PET-OMat-S (machine-learned potential) run on LiGaSe2 (P3m1) finished: conventional cell volume (Z = 1) = 96.64 Å³, volume per atom = 24.16 Å³
DFT (PBEsol) run on copper cobalt sulfide (Fd-3m, cubic) finished: cell volume V (Z = 8) = 811.6 Å³